| formula | space group | method | unit cell volume (hexagonal axes, Z = 6) [Å³] | volume per atom [Å³] |
|---|---|---|---|---|
| rhombohedral Mn2Fe2OsF15 | R-3c, rhombohedral | r2SCAN+U | 1606 | 13.38 |